r2SCAN run on Fe2VF9 (P-3m1) finished: magnetic moment per formula unit = 0.00 μB
r2SCAN run on 3R-AgNiO2 (R-3m) finished: total magnetic moment per formula unit = 1.0 μB
r2SCAN run on Os₃Sc₂Ge (R-3m, #166) (remark: the magnetic order is undecided) finished: magnetic moment per formula unit = 1.35 μB
r2SCAN run on RuHfCa₂O₆ (Cc, #9) finished: magnetic moment per formula unit = 2.0 μB
r2SCAN+rVV10 run on Co2B2O3Se3 (P3) (remark: the magnetic order is undecided) finished: magnetic moment per formula unit = 0.37 μB
r2SCAN+U run on AlScCoO₄ (Imma, #74) finished: net magnetic moment = 0.00 μB/formula unit
HSE06 run on Mn₁₆Sr₇GeF₄₈ (P31m, #157) (remark: the magnetic order is undecided) finished: total magnetization = 40.00 μB per formula unit
PBEsol run on TaKB₂O₆ (Cmc2₁, #36) finished: total magnetization = 0.00 μB per formula unit
OFR2 run on CoPtNi (Imm2) finished: magnetic moment = 2.82 μB per formula unit
r2SCAN run on Sc₃Ge₂Se₃ (I4/mmm, #139) finished: total spin moment = 0.00 μB per formula unit
rev-vdW-DF2 run on arsenopyrite-type FeSbS finished: magnetic moment = 0.00 μB per formula unit
r2SCAN+U run on FeF₅ (I4₁md, #109) finished: magnetic moment = 0.00 μB/formula unit